SnTc(PO4)2 in C2/m / r2SCAN / E_form: -2.02 eV per atom
CuAgZn4 in P4/mmm / r2SCAN / zz component of the Cu electric-field-gradient tensor in its principal axis system: 0.73 ×10²¹ V/m² / EFG asymmetry parameter η at the Cu site: 0.00 / magnitude of C_Q(Cu): 3.89 MHz / maximum copper nuclear quadrupole resonance (NQR) frequency: 1.94 MHz / zz component of the Ag electric-field-gradient tensor in its principal axis system: 1.92 ×10²¹ V/m² / EFG asymmetry parameter η at the Ag site: 0.00
O-Te glass (33.3 at.% Te, balance O), vanadium replacing Te / HSE06 (remark: this method failed its lab check; a learned potential made the glass) / standard deviation of the (+1/0) trap level above E_V among sites: 0.47 eV / standard deviation of the (0/-1) trap level above E_V among sites: 0.25 eV
Sr4BiAsO in I4mm / r2SCAN and r2SCAN+rVV10 / ω_LO,max: 356 1/cm